DFT results

We ran PBEsol on rhombohedral BaO3Ti and found that its volume of the unit cell (hexagonal axes) is 191.9 Å³ and its number of atoms in the cell is 15.